Simulation summary

Formula & Space group & System & Functional & Result \\
\hline
Ti6C3N2 & C2/m & -3% biaxial strain in the (010) plane, other dimensions held & r2SCAN meta-GGA & mean nearest-neighbour distance 2.035 Å; smallest first-neighbour distance of carbon 2.002 Å; longest center-to-vertex distance in the C coordination polyhedron 2.147 Å \\
NbMoC & Fdd2, no. 43 & - & r2SCAN meta-GGA & plasma frequency ω$_{p}$ 4.06 eV; v$_{F}$,rms 4.28 ×10⁵ m/s; ρλ 13.6 ×10⁻¹⁶ Ω m²; minimum plasma energy ħω_p 3.42 eV; maximum plasma frequency 4.52 eV; best-axis ρλ 11.2 ×10⁻¹⁶ Ω m² \\
Cs2Zr(PO4)2 & P-3m1 & - & r2SCAN meta-GGA & average electron effective mass 1.40 m_0 \\
ordered Hg$_{0.75}$Cd$_{0.25}$S & I$\bar{4}$2m, no. 121 & Hg antisite on the Cd site (Hg$_{\mathrm{Cd}}$), in the growth that favours it most & r2SCAN+rVV10 with HSE06 band edges & E$_{form}$ at the VBM (q = +2) 0.09 eV; E$_{form}$ at the VBM (q = 0) 0.06 eV \\
film of BaF$_{2}$ (111) (Fm$\bar{3}$m) on TeO$_{2}$ (110) (P4$_{1}$2$_{1}$2) & - & - & r2SCAN+rVV10 & interfacial work of separation 0.308 J m-2; shortest interatomic distance across the interface 2.51 Å; interface dipole potential step ΔV -0.172 eV \\
C$_{11}$H$_{12}$O$_{5}$ & P1, no. 1 & - & r2SCAN+rVV10 & ⟨V$_{Bader}$⟩(C) 8.4 Å³; ⟨V$_{Bader}$⟩(H) 5.2 Å³; ⟨V$_{Bader}$⟩(O) 16.0 Å³ \\
CuMoO4-III & P-1 & -2% biaxial strain in the (001) plane & AM05 & density of electronic states g(E) within roughly 0.4 eV on either side of the Fermi level 0.410 states/eV per atom; largest local spin magnetic moment μ$_{spin}$ 0.001 μ_B \\
RuNi$_{2}$Al$_{3}$ & P4/mmm, no. 123 & - & r2SCAN meta-GGA & density of electronic states g(E) within roughly 0.2 eV on either side of the Fermi level 0.337 states/eV per atom \\